First-principles data

We ran r²SCAN, harmonic on the Ni-Ir compound NiIr₃ [Pm-3m] (element: Ni) and found that its square root of the one-axis MSD of nickel atoms at 298 K calculated with the r²SCAN functional is 0.062 Å.